r2SCAN gives Ca2BiPtO6 in P21/c, monoclinic a g(EF) of 0.075 per eV per atom.
r2SCAN gives ZnMnInS4 in Imma a g(EF) of 0.16 per eV per atom.